DFT results

Rb2YScS4 (P-3m1), (11-20) surface, 9.8 Å film
functional: HISS
surface electron affinity: 1.64 eV

chalcopyrite copper indium sulfide, (110) face, S-terminated, with CuIn beneath, from the bulk band edges
functional: r2SCAN
surface electron affinity: 4.80 eV
experiment: CuInS2 (chalcopyrite, I-42d): surface electron affinity 4.04 eV

strontium nickel indium oxide Sr3NiInO6 (C2/c), (010) face, terminated by 2 Sr, with 2 O beneath, from the bulk band edges
functional: r2SCAN+U
surface electron affinity: 2.32 eV

potassium peroxide (KO) (Cmce), (110) face, film 7.2 angstroms in thickness
functional: r2SCAN+D3(BJ)-ATM
surface electron affinity: 0.59 eV